DFT results

We ran DFT (PBEsol) on IrPtGe2 (P21/m) and found that its volume of the unit cell is 126.1 Å³ and its number of atoms in the cell is 8.

When Zn2OS (I-42d) is calculated with DFT (r2SCAN), the cell volume V (16 atoms) is 243.4 Å³.

When BeMn2O8 (P-3m1) is calculated with r²SCAN+D3(BJ), the volume of the conventional unit cell (Z = 1) is 135.6 Å³.

We ran DFT (LDA) on CsLiBr2 (Immm) and found that its volume of the conventional unit cell is 494.8 Å³ and its number of formula units Z is 4.